When monoclinic Ba4SbPCl2 in P2/m is calculated with r2SCAN + SOC, the SOC-induced valence-band spin splitting is 0.00 meV, the valence-band spin-splitting constant is 0.00 eV Å, the spin splitting ΔCB is 0.00 meV and the conduction-band spin-splitting coefficient α is 0.00 eV Å. We ran r2SCAN + SOC on cubic LuGaF6 in Fm-3m and found that its SOC-induced valence-band spin splitting is 0.00 meV, its valence-band spin-splitting constant is 0.00 eV Å, its spin splitting ΔCB is 0.00 meV and its conduction-band spin-splitting coefficient α is 0.00 eV Å. When orthorhombic FrAu2As in Cmcm is calculated with r2SCAN + SOC, the SOC-induced valence-band spin splitting is 0.00 meV, the valence-band spin-splitting constant is 0.00 eV Å, the spin splitting ΔCB is 0.00 meV and the conduction-band spin-splitting coefficient α is 0.00 eV Å. We ran r2SCAN + SOC on tetragonal Li2RaGeS4 in I-42m and found that its SOC-induced valence-band spin splitting is 1 meV and its spin splitting ΔCB is 0.00 meV. We ran r2SCAN + SOC on NaAlTi3O8 in Cm and found that its SOC-induced valence-band spin splitting is 3 meV and its spin splitting ΔCB is 2 meV. We ran r2SCAN + SOC on triclinic NbO2F in P-1 and found that its SOC-induced valence-band spin splitting is 0.00 meV, its valence-band spin-splitting constant is 0.00 eV Å, its spin splitting ΔCB is 0.00 meV and its conduction-band spin-splitting coefficient α is 0.00 eV Å. We ran r2SCAN + SOC on monoclinic CsRb3Ag2Sb2 in Pm and found that its SOC-induced valence-band spin splitting is 5 meV, its spin splitting ΔCB is 0.00 meV and its conduction-band spin-splitting coefficient α is 0.11 eV Å. We ran r2SCAN + SOC on monoclinic Tl2Zn(SO4)2·6H2O in P2_1/c and found that its SOC-induced valence-band spin splitting is 0.00 meV, its valence-band spin-splitting constant is 0.00 eV Å, its spin splitting ΔCB is 0.00 meV and its conduction-band spin-splitting coefficient α is 0.00 eV Å. We ran r2SCAN + SOC on monoclinic LaPtF7 in P2_1/c and found that its SOC-induced valence-band spin splitting is 0.00 meV, its valence-band spin-splitting constant is 0.00 eV Å, its spin splitting ΔCB is 0.00 meV and its conduction-band spin-splitting coefficient α is 0.00 eV Å. We ran r2SCAN + SOC on orthorhombic PbB2S4 in Cccm and found that its SOC-induced valence-band spin splitting is 0.00 meV, its valence-band spin-splitting constant is 0.00 eV Å, its spin splitting ΔCB is 0.00 meV and its conduction-band spin-splitting coefficient α is 0.00 eV Å. When hexagonal LuHI2 in P6_3/mmc is calculated with r2SCAN + SOC, the SOC-induced valence-band spin splitting is 0.00 meV, the valence-band spin-splitting constant is 0.00 eV Å, the spin splitting ΔCB is 0.00 meV and the conduction-band spin-splitting coefficient α is 0.00 eV Å. We ran r2SCAN + SOC on rhombohedral Li4BiSc3S8 in R-3m and found that its SOC-induced valence-band spin splitting is 0.00 meV, its valence-band spin-splitting constant is 0.00 eV Å, its spin splitting ΔCB is 0.00 meV and its conduction-band spin-splitting coefficient α is 0.00 eV Å. We ran r2SCAN + SOC on rhombohedral CaSc2HfO6 in R3 and found that its SOC-induced valence-band spin splitting is 3 meV, its valence-band spin-splitting constant is 0.06 eV Å and its spin splitting ΔCB is 39 meV. When hexagonal TlSbO3 in P6_322 is calculated with r2SCAN + SOC, the SOC-induced valence-band spin splitting is 0.00 meV and the spin splitting ΔCB is 17 meV. When rhombohedral Cs6CaF8 in R-3 is calculated with r2SCAN + SOC, the SOC-induced valence-band spin splitting is 0.00 meV, the valence-band spin-splitting constant is 0.00 eV Å, the spin splitting ΔCB is 0.00 meV and the conduction-band spin-splitting coefficient α is 0.00 eV Å. We ran r2SCAN + SOC on triclinic C14H14Cl2HgN2O in P-1 and found that its SOC-induced valence-band spin splitting is 0.00 meV, its valence-band spin-splitting constant is 0.00 eV Å, its spin splitting ΔCB is 0.00 meV and its conduction-band spin-splitting coefficient α is 0.00 eV Å.